First-principles data

[r2SCAN+U shifted to the HSE06 gap] trigonal Ac3Ga2CrO9 [P-3m1]: static index of refraction (electronic only) = 2.06, ε∞ = 4.23, n at 589 nm = 2.09, optical anisotropy Δn in the long-wavelength limit = 0.001, birefringence Δn at 589 nm = 0.001, V-number = 49